Simulation summary

Calculations on SrBC2Br (P21) with r²SCAN yield a modulus of rigidity (G) of 52 GPa and an elastic modulus (E) of 128 GPa.

Calculations on cubic Cs2TlSbBr6 (#225) (temperature: 300, doping: 18) with a relaxation time of 10 fs in r2SCAN with spin-orbit coupling yield a power factor S²σ at optimal electron doping at room temperature for a relaxation time of 10 fs of 1.6 μW/(cm K²) and a power factor S²σ at optimal hole doping at room temperature for a relaxation time of 10 fs of 1.4 μW/(cm K²).

With GW (G₀W₀@PBEsol), we obtain for antifluorite sodium telluride a calculated bandgap energy of 3.42 eV.

With r²SCAN, we obtain for tetragonal TiVN2 (#141) a net spin moment of 0.00 μB per atom.

With r2SCAN+rVV10, we obtain for triclinic Ni5V2O10F2 (#1) a volumetric mass density of 4.91 g/cm3 and an energy of cohesion of 5.24 eV atom⁻¹.

With r²SCAN, we obtain for monoclinic Rh3Be4 (#12) a volumetric mass density of 7.98 g/cm3, an energy above the convex hull of competing phases of 12 meV atom⁻¹, an energy of cohesion of 5.14 eV atom⁻¹ and a density of states at the Fermi energy of 0.24 per eV per atom.

Measurements on LaCoO3 (phase not stated) find a saturation moment per atom of 0.12 μB (10 K, tensile-strained epitaxial film on LSAT(110), magnetization curve). Calculations on triclinic lanthanum cobaltite (#2) with r²SCAN yield a saturation magnetization of 0.41 T and an energy of the lowest non-ferromagnetic order relative to the ferromagnetic state of 18 meV per magnetic atom.

With r²SCAN, we obtain for Tl2CrTiCl6 (C2/m) a volumetric mass density of 4.61 g/cm3, an energy above the convex hull of competing phases of 0 meV atom⁻¹ and an energy of cohesion of 3.47 eV atom⁻¹.

With PBEsol+DMFT at 600 K, paramagnetic, we obtain for cubic Cu6CdO8 (#225) (double counting: following, kelvin: 600) a gap in the paramagnetic DMFT spectral function of 0.0 eV, a DMFT mass enhancement 1/Z of 2.5, a DMFT Sommerfeld coefficient per mole of formula units of 42.3 mJ/(mol K²), a largest long-time local moment (z component, paramagnetic DMFT) of 0.4 μB and a largest single-axis instantaneous local moment from dynamical mean-field theory of 0.87 μB.

Calculations on face-centered cubic rhodium with SCAN yield an electronic DOS in a window of about ±0.4 eV centered on the Fermi energy of 1.266 states/eV per atom.

With an optimally tuned hybrid, we obtain for orthorhombic Mg4ScPS4 (#65) a calculated bandgap energy of 1.13 eV.

With r²SCAN, we obtain for orthorhombic Sr2H3(NH2) (#44) a r2SCAN high-frequency relative permittivity of 2.61.